DFT results

Compound, Symmetry, Functional, Heat capacity at constant volume (50 K) [J/(mol K)], Heat capacity at constant volume (100 K) [J/(mol K)], Heat capacity at constant volume (200 K) [J/(mol K)], Heat capacity at constant volume (298 K) [J/(mol K)], Heat capacity at constant volume (600 K) [J/(mol K)], Heat capacity at constant volume (1000 K) [J/(mol K)]
Sr6N2Te3, I4/mmm, r²SCAN+rVV10, 120, 194, 242, 257, 270, 273